DFT results

VO(PO4) (space group P21/c); HSE; theoretical min. direct gap 3.32 eV; theoretical E$_{g}$^SOC 3.27 eV
potassium pentafluoroantimonate(III) (space group P2$_{1}$/c); HSE; theoretical min. direct gap 6.02 eV; theoretical E$_{g}$^SOC 5.93 eV; theoretical spin-orbit-corrected direct band-gap energy 5.99 eV
Ba$_{3}$AlF$_{9}$ (space group Pnma); HSE; theoretical min. direct gap 8.95 eV; theoretical E$_{g}$^SOC 8.96 eV
CaPdP$_{2}$O$_{7}$ (space group Imma); HSE; theoretical min. direct gap 2.39 eV; theoretical E$_{g}$^SOC 2.37 eV
CsCaSb (space group P4/nmm); HSE; theoretical min. direct gap 2.52 eV; theoretical E$_{g}$^SOC 2.25 eV; theoretical spin-orbit-corrected direct band-gap energy 2.36 eV
RbTlNpF$_{6}$ (space group P$\bar{3}$1c); HSE; theoretical min. direct gap 4.14 eV
ordered Hg$_{0.5}$Zn$_{0.5}$S (space group P$\bar{4}$m2); GW (G0W0@r²SCAN); theoretical min. direct gap 1.63 eV; Z(VBM) 0.76; QP weight at the CBM 0.79; theoretical E$_{g}$^SOC 1.61 eV; theoretical spin-orbit-corrected direct band-gap energy 1.61 eV
LaMnN$_{2}$ (space group Pmmn); HSE; theoretical min. direct gap 1.28 eV
Sr$_{2}$(NO$_{3}$)(OH)$_{3}$ (space group P$\bar{6}$2m); HSE; theoretical min. direct gap 5.24 eV; theoretical E$_{g}$^SOC 4.74 eV
PdTa$_{2}$O$_{6}$ (space group Immm); HSE; theoretical min. direct gap 2.12 eV
GaSiTe (space group R$\bar{3}$m); HSE; theoretical min. direct gap 1.62 eV; theoretical E$_{g}$^SOC 1.08 eV; theoretical spin-orbit-corrected direct band-gap energy 1.53 eV
MgTiVO$_{4}$ (space group P4$_{1}$22); HSE; theoretical min. direct gap 1.66 eV
Ca2NdBiO6 (space group R3); HSE (remark: 4f levels left out); theoretical min. direct gap 3.89 eV; theoretical E$_{g}$^SOC 3.64 eV; theoretical spin-orbit-corrected direct band-gap energy 3.91 eV
C$_{6}$H$_{18}$SSi$_{2}$ (space group C2/c); HSE; theoretical min. direct gap 5.87 eV; theoretical E$_{g}$^SOC 5.87 eV
K$_{2}$PuSe$_{3}$ (space group C2/m); r²SCAN+rVV10; theoretical min. direct gap 0.59 eV
C7H6AuCl3N2 (space group Cc); r²SCAN+rVV10; theoretical min. direct gap 2.11 eV; theoretical E$_{g}$^SOC 1.94 eV
Ba4SrO5 (space group R-3m); HSE; theoretical min. direct gap 3.46 eV; theoretical E$_{g}$^SOC 3.42 eV
RbAcCr$_{2}$O$_{8}$ (space group P$\bar{3}$m1); HSE; theoretical min. direct gap 4.29 eV; theoretical E$_{g}$^SOC 4.26 eV; theoretical spin-orbit-corrected direct band-gap energy 4.26 eV
Ba$_{2}$HoPaO$_{6}$ (space group Fm$\bar{3}$m); HSE (remark: 4f levels left out); theoretical min. direct gap 5.51 eV; theoretical E$_{g}$^SOC 5.12 eV; theoretical spin-orbit-corrected direct band-gap energy 5.16 eV
Cs$_{3}$Pb$_{4}$CuF$_{12}$ (space group I$\bar{4}$2m); HSE; theoretical min. direct gap 2.76 eV; theoretical E$_{g}$^SOC 2.57 eV; calculated density 5.34 g cm⁻³; signed distance to the hull of all other phases (positive above) 74 meV/atom
ThP$_{4}$O$_{12}$ (space group P$\bar{1}$); HSE; theoretical min. direct gap 7.69 eV; theoretical E$_{g}$^SOC 7.69 eV; theoretical spin-orbit-corrected direct band-gap energy 7.69 eV
SrNiF$_{4}$ (space group I4/mcm); HSE; theoretical min. direct gap 5.03 eV
chalcopyrite zinc silicon arsenide; B3LYP; theoretical min. direct gap 1.85 eV [experiment: smallest direct gap 2.13 eV (chalcopyrite, 300 K, A transition, pseudodirect material)]
BaCuP (space group P63/mmc); HSE; theoretical min. direct gap 0.94 eV; calculated density 5.45 g cm⁻³; signed distance to the hull of all other phases (positive above) -86 meV/atom